formula; space group; theory; remark; formation energy [eV atom⁻¹]
Sc3ZnO; P63/m; LDA; doubtful: it includes the strain energy of another functional's geometry; -1.50